[SOGGA] BaSn3S4 (Pm), In substituting for Sn (site 3 of 3), 1 in 12 (remark: doubtful: it includes the strain energy of another functional's geometry): energy of substitution = 0.55 eV